r2SCAN meta-GGA predicts that NiPdPt4 (P4/mmm, tetragonal) has a N(E_F) of 1.08 per eV per atom.
r2SCAN meta-GGA gives La4FeRu3As4O4 (P-42m, tetragonal) a N(E_F) of 0.16 per eV per atom.
r2SCAN meta-GGA predicts that SrNbNiAs2 (I-4m2, tetragonal) has a N(E_F) of 0.69 per eV per atom.
r2SCAN meta-GGA predicts that YSc2Pt3 (P4/mmm, tetragonal) has a N(E_F) of 0.57 per eV per atom.
r2SCAN meta-GGA predicts that Ba7Ag4Au (Cm, monoclinic) has a N(E_F) of 0.71 per eV per atom.
r2SCAN meta-GGA gives W3Fe3N (Fd-3m) a N(E_F) of 0.75 per eV per atom.
r2SCAN meta-GGA gives Ta4BS5 (C2/m) a N(E_F) of 0.20 per eV per atom.
r2SCAN meta-GGA predicts that YZr2Ag (P4mm) has a N(E_F) of 0.73 per eV per atom.
r2SCAN meta-GGA predicts that Ti4TaRh3 (P4/mmm, tetragonal) has a N(E_F) of 0.97 per eV per atom.
r²SCAN+rVV10 predicts that Y4P2Te (R-3m, rhombohedral) has a N(E_F) of 0.41 per eV per atom.
r2SCAN meta-GGA predicts that SrAg2Sn2 (I4/mmm, tetragonal) has a N(E_F) of 0.32 per eV per atom.
r2SCAN meta-GGA gives Cu3Ag (C2/c, monoclinic) a N(E_F) of 0.27 per eV per atom.
r2SCAN meta-GGA predicts that Tm5NiPb3 (P6_3/mcm, hexagonal) has a N(E_F) of 0.69 per eV per atom.
r2SCAN meta-GGA predicts that HfV5Mo6 (Immm, orthorhombic) has a N(E_F) of 0.84 per eV per atom.
r2SCAN meta-GGA gives Zr6WIr5 (Immm, orthorhombic) a N(E_F) of 0.85 per eV per atom.
r2SCAN meta-GGA gives Pd2Pt3Cu3 (C2/m) a N(E_F) of 0.82 per eV per atom.
r2SCAN meta-GGA gives Mn3Pt (Pmmn, orthorhombic) a N(E_F) of 0.31 per eV per atom.
r2SCAN meta-GGA predicts that VNiPt14 (P4/mmm, tetragonal) has a N(E_F) of 1.23 per eV per atom.
r2SCAN meta-GGA predicts that Ni2CoSe4 (P-1, triclinic) has a N(E_F) of 0.40 per eV per atom.
r2SCAN meta-GGA predicts that Au4Sn3Bi (Cmmm, orthorhombic) has a N(E_F) of 0.44 per eV per atom.
r2SCAN meta-GGA gives BaAuGa2 (Cmcm) a N(E_F) of 0.40 per eV per atom.
r²SCAN+rVV10 gives Ta3MoSe2S6 (Imm2, orthorhombic) a N(E_F) of 0.29 per eV per atom.
r2SCAN meta-GGA gives Nb3Ru (Cmcm, orthorhombic) a N(E_F) of 0.59 per eV per atom.
r2SCAN meta-GGA gives CeCo9Si4 (I4/mcm) a N(E_F) of 0.42 per eV per atom.